DFT results

According to GGA-PBEsol, Be3Ba3As2PH3 [No. 146] has a unit-cell volume (hexagonal axes, Z = 3) of 632.0 Å³. At the PET-OMat (a learned potential that was trained on PBE), at its own relaxed structure and not DFT's level, Au3Y [No. 59] shows a unit-cell volume (8 atoms) of 161.4 Å³. According to r²SCAN, Na11Mn8As9O4 [No. 3] has a unit-cell volume of 631.0 Å³ and a number of atoms in the cell of 32. According to GGA-PBEsol, RhCo [No. 129] has a unit-cell volume of 48.13 Å³ and a number of atoms in the cell of 4. At the r²SCAN level, Zr5Se7O [No. 160] shows a unit-cell volume (hexagonal axes, 39 atoms) of 912.9 Å³. According to MACE-MPA-0 (machine-learned potential), V3InO6 [R3] has a unit-cell volume (hexagonal axes) of 336.6 Å³ and a number of atoms in the cell of 30. At the PET-OMAD-S (machine-learned potential) level, PtRuMoW [No. 47] shows a unit-cell volume of 58.70 Å³, a number of formula units Z of 1 and a volume per atom of 14.67 Å³. According to PET-OMat-S (machine-learned potential), 2H-SiC has a unit-cell volume (4 atoms) of 42.01 Å³. At the AM05 level, rock-salt AgF [No. 225] shows a unit-cell volume of 119.4 Å³ and a number of formula units Z of 4. According to PET-OMat-S (machine-learned potential), RuU2C2 [No. 139] has a unit-cell volume of 147.8 Å³ and a number of formula units Z of 2. At the GGA-PBEsol level, GaInSe2 [No. 23] shows a unit-cell volume of 390.8 Å³, a number of atoms in the cell of 16 and a volume per atom of 24.43 Å³. At the HSE level, Ag2CaBaTeSF2 [No. 44] shows a unit-cell volume (Z = 4) of 682.6 Å³. According to PET-OMat-S (machine-learned potential), NbZr4N5 [No. 71] has a unit-cell volume (20 atoms) of 238.0 Å³ and a volume per atom of 11.90 Å³. According to DFT-LDA, Y2SiS [P4/mmm] has a unit-cell volume (4 atoms) of 86.61 Å³. At the CHGNet 0.3.0 (machine-learned potential) level, CoNi5O8 [F-43m] shows a unit-cell volume of 570.6 Å³ and a number of formula units Z of 4. At the r²SCAN level, Sc2AsTe [No. 194] shows a unit-cell volume of 182.7 Å³ and a number of atoms in the cell of 8.